According to optB88-vdW, ScGa$_{2}$N$_{3}$ (space group I$\bar{4}$m2) has a cell volume V (12 atoms) of 153.9 Å³.
At the DFT (PBEsol) level, Cd2Bi (space group P6/mmm) shows a volume of the conventional unit cell (3 atoms) of 74.51 Å³.
According to SCAN+rVV10, In$_{2}$ZnS$_{2}$TeSe (space group P1) has a unit cell volume (7 atoms) of 187.5 Å³ and a volume per atom of 26.78 Å³.
At the DFT-LDA level, Sn$_{4}$Ba$_{8}$S$_{15}$ (space group Pca2$_{1}$) shows a unit cell volume of 5823 Å³ and a number of atoms in the cell of 216.
At the DFT (r2SCAN) level, MgLiH$_{3}$ (space group Cmcm) shows a unit cell volume (20 atoms) of 186.4 Å³.
At the SevenNet-l3i5 (machine-learned potential) level, FeCoSe3 (space group Cmc21) shows a unit cell volume of 320.9 Å³ and a number of formula units Z of 4.
At the MEAM (force field) level, CsCl-type AlPt shows a unit cell volume of 28.05 Å³ and a number of formula units Z of 1.
At the r²SCAN+D3(BJ) level, AgRh$_{3}$ (space group Cmmm) shows a unit cell volume of 114.2 Å³ and a number of formula units Z of 2.
At the PBE+D3(BJ) level, Se (space group C2/m) shows a conventional cell volume (6 atoms) of 131.7 Å³ and a volume per atom of 21.95 Å³.
At the DFT (PBEsol) level, VGa (space group Cmcm) shows a volume of the unit cell of 109.7 Å³ and a number of formula units Z of 4.
At the DFT (r2SCAN) level, MoW$_{3}$ (space group P4/mmm) shows a cell volume V (4 atoms) of 63.38 Å³.
At the DFT (PBE) level, Ga$_{2}$InScO$_{6}$ (space group R3) shows a cell volume (hexagonal axes, Z = 3) of 339.8 Å³ and a volume per atom of 11.33 Å³.